1. MnCoF6 (space group #148): HSE06 volume of the unit cell (hexagonal axes) 303.6 Å³, number of atoms in the cell 24
2. Ti2WSi2C5 (space group #160): r²SCAN volume of the unit cell (hexagonal axes, 30 atoms) 359.0 Å³